B3LYP gives orthorhombic palladium monogermanide a unit cell volume (Z = 4) of 136.5 Å³.
PBE+D3(BJ) gives Mo$_{3}$SnS$_{8}$ (P$\bar{6}$m2) a unit cell volume of 220.0 Å³ and a number of atoms in the cell of 12.
PBEsol gives Pd$_{5}$Au (P4/mmm) a unit cell volume of 89.62 Å³ and a number of atoms in the cell of 6.
PET-MAD-S 1.6 (machine-learned potential) predicts that Ti$_{4}$Cd (Fmmm) has a unit cell volume (Z = 4) of 358.9 Å³.